1. W<sub>5</sub>P<sub>4</sub> (No. 87): r2SCAN intensity reflection coefficient at 450 nm 48 %, intensity reflection coefficient at 550 nm 50 %, intensity reflection coefficient at 633 nm 52 %, intensity reflection coefficient at 650 nm 51 %
2. RhAuZn6 (Fmmm): r2SCAN intensity reflection coefficient at 450 nm 61 %, intensity reflection coefficient at 550 nm 65 %, intensity reflection coefficient at 633 nm 66 %, intensity reflection coefficient at 650 nm 67 %